DFT results

r2SCAN+rVV10 shifted to the HSE06 gap gives triclinic C12H11BrN2O (No. 2) a calculated offset of the absorption onset above the band gap of 0.12 eV, a photon energy hν at the 10 per micron onset of direct absorption of 3.05 eV, a direct-transition absorption coefficient α(589 nm) of 0.00 per μm and an ideal solar cell efficiency for a 0.5 μm thick absorber with direct absorption only of 3.9 %.
r2SCAN+rVV10 shifted to the HSE06 gap predicts that Fr3Sn2Br7 (I4/mmm) has a calculated offset of the absorption onset above the band gap of 0.00 eV, a photon energy hν at the 10 per micron onset of direct absorption of 2.07 eV, a direct-transition absorption coefficient α(589 nm) of 11 per μm and an ideal solar cell efficiency for a 0.5 μm thick absorber with direct absorption only of 33.2 %.
r2SCAN+rVV10 shifted to the HSE06 gap gives orthorhombic Li2SiTe3 (No. 36) a calculated offset of the absorption onset above the band gap of 0.40 eV, a photon energy hν at the 10 per micron onset of direct absorption of 2.76 eV, a direct-transition absorption coefficient α(589 nm) of 0.00 per μm and an ideal solar cell efficiency for a 0.5 μm thick absorber with direct absorption only of 12.1 %.
r2SCAN+U+rVV10 shifted to the HSE06 gap gives TlCuCoCl5 (P1) a calculated offset of the absorption onset above the band gap of 0.06 eV, a direct-transition absorption coefficient α(589 nm) of 4.2 per μm and an ideal solar cell efficiency for a 0.5 μm thick absorber with direct absorption only of 21.7 %.
r2SCAN+rVV10 shifted to the HSE06 gap predicts that Tl3PaTe4 (Cmmm) has a calculated offset of the absorption onset above the band gap of 0.56 eV, a photon energy hν at the 10 per micron onset of direct absorption of 1.95 eV, a direct-transition absorption coefficient α(589 nm) of 16 per μm and an ideal solar cell efficiency for a 0.5 μm thick absorber with direct absorption only of 12.8 %.
r2SCAN shifted to the HSE06 gap gives monoclinic AgYSr2S4 (No. 10) a calculated offset of the absorption onset above the band gap of 1.18 eV, a photon energy hν at the 10 per micron onset of direct absorption of 3.82 eV, a direct-transition absorption coefficient α(589 nm) of 0.00 per μm and an ideal solar cell efficiency for a 0.5 μm thick absorber with direct absorption only of 3.1 %.
r2SCAN+rVV10 shifted to the HSE06 gap predicts that monoclinic TiCu3CsSe4 (No. 11) has a calculated offset of the absorption onset above the band gap of 0.39 eV, a photon energy hν at the 10 per micron onset of direct absorption of 2.73 eV, a direct-transition absorption coefficient α(589 nm) of 0.00 per μm and an ideal solar cell efficiency for a 0.5 μm thick absorber with direct absorption only of 10.4 %.
r2SCAN shifted to the HSE06 gap gives monoclinic RuYO4 (No. 14) a calculated offset of the absorption onset above the band gap of 0.08 eV, a photon energy hν at the 10 per micron onset of direct absorption of 2.32 eV, a direct-transition absorption coefficient α(589 nm) of 2.4 per μm and an ideal solar cell efficiency for a 0.5 μm thick absorber with direct absorption only of 22.4 %.
r2SCAN+rVV10 shifted to the HSE06 gap gives monoclinic ScLaRb2Se4 (No. 10) a calculated offset of the absorption onset above the band gap of 0.42 eV, a photon energy hν at the 10 per micron onset of direct absorption of 3.24 eV, a direct-transition absorption coefficient α(589 nm) of 0.00 per μm and an ideal solar cell efficiency for a 0.5 μm thick absorber with direct absorption only of 5.0 %.
r2SCAN+rVV10 shifted to the HSE06 gap gives rhombohedral SmTlS2 (No. 166) (remark: 4f levels left out) a calculated offset of the absorption onset above the band gap of 0.94 eV, a photon energy hν at the 10 per micron onset of direct absorption of 3.85 eV, a direct-transition absorption coefficient α(589 nm) of 0.00 per μm and an ideal solar cell efficiency for a 0.5 μm thick absorber with direct absorption only of 2.1 %.
r2SCAN+rVV10 shifted to the HSE06 gap predicts that orthorhombic ordered SnSe0.5S0.5 (No. 26) has a calculated offset of the absorption onset above the band gap of 0.58 eV, a photon energy hν at the 10 per micron onset of direct absorption of 1.95 eV, a direct-transition absorption coefficient α(589 nm) of 26 per μm and an ideal solar cell efficiency for a 0.5 μm thick absorber with direct absorption only of 16.8 %.
r2SCAN+rVV10 shifted to the HSE06 gap gives orthorhombic Sn3KAs3 (No. 62) a calculated offset of the absorption onset above the band gap of 0.33 eV, a photon energy hν at the 10 per micron onset of direct absorption of 1.85 eV, a direct-transition absorption coefficient α(589 nm) of 22 per μm and an ideal solar cell efficiency for a 0.5 μm thick absorber with direct absorption only of 21.7 %.
r2SCAN+rVV10 shifted to the HSE06 gap predicts that AgInP2Se6 (P-31c) has a calculated offset of the absorption onset above the band gap of 0.65 eV, a photon energy hν at the 10 per micron onset of direct absorption of 2.86 eV, a direct-transition absorption coefficient α(589 nm) of 1.0 per μm and an ideal solar cell efficiency for a 0.5 μm thick absorber with direct absorption only of 15.4 %.
r2SCAN+U shifted to the HSE06 gap gives Y4MgV3O12 (P-1) a calculated offset of the absorption onset above the band gap of 0.09 eV, a photon energy hν at the 10 per micron onset of direct absorption of 2.86 eV, a direct-transition absorption coefficient α(589 nm) of 3.5 per μm and an ideal solar cell efficiency for a 0.5 μm thick absorber with direct absorption only of 15.9 %.
r2SCAN+rVV10 shifted to the HSE06 gap gives rhombohedral CdK4P2 (No. 166) a calculated offset of the absorption onset above the band gap of 0.69 eV, a photon energy hν at the 10 per micron onset of direct absorption of 2.60 eV, a direct-transition absorption coefficient α(589 nm) of 0.40 per μm and an ideal solar cell efficiency for a 0.5 μm thick absorber with direct absorption only of 14.0 %.
r2SCAN+U+rVV10 shifted to the HSE06 gap predicts that monoclinic V2O5H3 (No. 8) has a calculated offset of the absorption onset above the band gap of 0.17 eV, a photon energy hν at the 10 per micron onset of direct absorption of 2.86 eV, a direct-transition absorption coefficient α(589 nm) of 0.00 per μm and an ideal solar cell efficiency for a 0.5 μm thick absorber with direct absorption only of 7.8 %.
r2SCAN+rVV10 shifted to the HSE06 gap predicts that triclinic RuHg2RbBr8 (No. 2) has a calculated offset of the absorption onset above the band gap of 0.18 eV, a photon energy hν at the 10 per micron onset of direct absorption of 3.24 eV, a direct-transition absorption coefficient α(589 nm) of 1.3 per μm and an ideal solar cell efficiency for a 0.5 μm thick absorber with direct absorption only of 12.0 %.
r2SCAN shifted to the HSE06 gap gives stannite copper cadmium tin sulfide (No. 121) a calculated offset of the absorption onset above the band gap of 0.02 eV, a photon energy hν at the 10 per micron onset of direct absorption of 2.11 eV, a direct-transition absorption coefficient α(589 nm) of 9.9 per μm and an ideal solar cell efficiency for a 0.5 μm thick absorber with direct absorption only of 31.7 %.
r2SCAN+rVV10 shifted to the HSE06 gap predicts that tetragonal InHg2NaS4 (No. 121) has a calculated offset of the absorption onset above the band gap of 0.10 eV, a photon energy hν at the 10 per micron onset of direct absorption of 2.74 eV, a direct-transition absorption coefficient α(589 nm) of 5.9 per μm and an ideal solar cell efficiency for a 0.5 μm thick absorber with direct absorption only of 28.0 %.
r2SCAN shifted to the HSE06 gap predicts that orthorhombic silver thiogallate (AgGaS2) (No. 31) has a calculated offset of the absorption onset above the band gap of 0.14 eV, a photon energy hν at the 10 per micron onset of direct absorption of 2.48 eV, a direct-transition absorption coefficient α(589 nm) of 5.5 per μm and an ideal solar cell efficiency for a 0.5 μm thick absorber with direct absorption only of 19.5 %.
r2SCAN shifted to the HSE06 gap predicts that orthorhombic Ba2LiSi3 (No. 70) has a calculated offset of the absorption onset above the band gap of 0.08 eV, a photon energy hν at the 10 per micron onset of direct absorption of 0.82 eV, a direct-transition absorption coefficient α(589 nm) of 30 per μm and an ideal solar cell efficiency for a 0.5 μm thick absorber with direct absorption only of 6.8 %.
r2SCAN+rVV10 shifted to the HSE06 gap gives tetragonal Hg2KRb2Cl7 (No. 139) a calculated offset of the absorption onset above the band gap of 1.37 eV, a photon energy hν at the 10 per micron onset of direct absorption of 3.52 eV, a direct-transition absorption coefficient α(589 nm) of 0.00 per μm and an ideal solar cell efficiency for a 0.5 μm thick absorber with direct absorption only of 2.1 %.
r2SCAN+rVV10 shifted to the HSE06 gap predicts that monoclinic AcTl5S4 (No. 12) has a calculated offset of the absorption onset above the band gap of 0.91 eV, a photon energy hν at the 10 per micron onset of direct absorption of 2.14 eV, a direct-transition absorption coefficient α(589 nm) of 9.2 per μm and an ideal solar cell efficiency for a 0.5 μm thick absorber with direct absorption only of 10.6 %.
r2SCAN+rVV10 shifted to the HSE06 gap predicts that MgIn2Te2Se2 (C2) has a calculated offset of the absorption onset above the band gap of 0.19 eV, a photon energy hν at the 10 per micron onset of direct absorption of 2.72 eV, a direct-transition absorption coefficient α(589 nm) of 1.0 per μm and an ideal solar cell efficiency for a 0.5 μm thick absorber with direct absorption only of 20.4 %.
r2SCAN+rVV10 shifted to the HSE06 gap predicts that monoclinic Bi2AgSe3Cl (No. 11) has a calculated offset of the absorption onset above the band gap of 0.58 eV, a photon energy hν at the 10 per micron onset of direct absorption of 1.98 eV, a direct-transition absorption coefficient α(589 nm) of 18 per μm and an ideal solar cell efficiency for a 0.5 μm thick absorber with direct absorption only of 16.7 %.
r2SCAN shifted to the HSE06 gap + spin-orbit coupling predicts that orthorhombic ScBeNaTe3 (No. 63) has a calculated offset of the absorption onset above the band gap of 0.17 eV, a photon energy hν at the 10 per micron onset of direct absorption of 2.07 eV, a direct-transition absorption coefficient α(589 nm) of 11 per μm and an ideal solar cell efficiency for a 0.5 μm thick absorber with direct absorption only of 27.7 %.
r2SCAN shifted to the HSE06 gap gives orthorhombic CrBeNaS3 (No. 63) a calculated offset of the absorption onset above the band gap of 0.10 eV, a photon energy hν at the 10 per micron onset of direct absorption of 2.48 eV, a direct-transition absorption coefficient α(589 nm) of 0.00 per μm and an ideal solar cell efficiency for a 0.5 μm thick absorber with direct absorption only of 13.4 %.
r2SCAN shifted to the HSE06 gap gives CuInPuS3 (Cmcm) a calculated offset of the absorption onset above the band gap of 0.69 eV, a photon energy hν at the 10 per micron onset of direct absorption of 1.41 eV, a direct-transition absorption coefficient α(589 nm) of 24 per μm and an ideal solar cell efficiency for a 0.5 μm thick absorber with direct absorption only of 10.8 %.
r2SCAN+rVV10 shifted to the HSE06 gap predicts that PbCu6O2(SeO3)2Cl5 (C2/m) has a calculated offset of the absorption onset above the band gap of 0.07 eV, a photon energy hν at the 10 per micron onset of direct absorption of 3.10 eV, a direct-transition absorption coefficient α(589 nm) of 0.00 per μm and an ideal solar cell efficiency for a 0.5 μm thick absorber with direct absorption only of 12.6 %.
r2SCAN shifted to the HSE06 gap gives SrNb2O4 (Pbcm) a calculated offset of the absorption onset above the band gap of 0.55 eV, a photon energy hν at the 10 per micron onset of direct absorption of 2.54 eV, a direct-transition absorption coefficient α(589 nm) of 0.00 per μm and an ideal solar cell efficiency for a 0.5 μm thick absorber with direct absorption only of 11.6 %.
r2SCAN+rVV10 shifted to the HSE06 gap gives trigonal NpRbCl6 (No. 163) a calculated offset of the absorption onset above the band gap of 0.06 eV, a photon energy hν at the 10 per micron onset of direct absorption of 3.77 eV, a direct-transition absorption coefficient α(589 nm) of 0.00 per μm and an ideal solar cell efficiency for a 0.5 μm thick absorber with direct absorption only of 4.3 %.
r2SCAN shifted to the HSE06 gap predicts that CuMgPu2O8 (Cmmm) has a calculated offset of the absorption onset above the band gap of 0.10 eV, a photon energy hν at the 10 per micron onset of direct absorption of 2.52 eV, a direct-transition absorption coefficient α(589 nm) of 0.00 per μm and an ideal solar cell efficiency for a 0.5 μm thick absorber with direct absorption only of 16.4 %.